Calculated properties

At the r²SCAN level, the (0 0 1) surface of HfW2O8 (hafnium tungstate) (space group C2/m) shows a surface ionization potential (IP) of 8.60 eV.
At the r²SCAN level, ZrCoPdZn (space group F-43m) shows a net magnetization of 0.00 μB per atom.
According to r2SCAN+SOC, CsNa2Sb (space group Pmmn) has a r2SCAN band gap with spin-orbit coupling of 0.85 eV.
At the Boltzmann equation in r2SCAN level, Lu6TcO12 (space group R-3) (temperature: 300) (remark: without scattering by spins) shows a mean phonon thermal conductivity at 300 K calculated with the r2SCAN functional of 2.25 W/m·K, a κ_lat along the lowest-conductivity axis (T = 300 K, BTE, r²SCAN) of 2.06 W/m·K and a ratio of κL in the most conductive direction to that in the least conductive at 300 K (Boltzmann transport, r²SCAN) of 1.28.
At the r²SCAN level, Ca5Si2N6 (space group C2/m) shows a strongest IR peak position of 810 cm^-1, an integrated molar absorption coefficient of the strongest IR band of 1443 km/mol, a total infrared intensity of 13418 km/mol and an ωLO,max of 907 cm^-1.
At the r²SCAN level, Sc4Pd5Pt (space group C2/m) shows an elastic constant C46 of -10.0 GPa.
At the r2SCAN+rVV10 with HSE06 band edges level, Ni on Sc's site in ScSbSe3 (space group P21/m) (remark: further charges may be stable) shows a ZPL (h⁺ capture at q = -3) of 0.59 eV and a classical nonradiative hole-trapping barrier (defect charge -3 before capture) of 0.04 eV.
According to r2SCAN+SOC, Ni2Pd6Ag (space group P-6m2) has a m_orb(Ni) for M ∥ c of 0.061 μ_B and an orbital magnetic moment of nickel with spins along the a axis of 0.069 μ_B.